Within r2SCAN meta-GGA, B2 HfCo (Pm-3m) is found to have a cohesive energy of 5.96 eV per atom.
Re2C (P63/mmc) was studied in r²SCAN+rVV10, where its cohesive energy equals 8.01 eV per atom.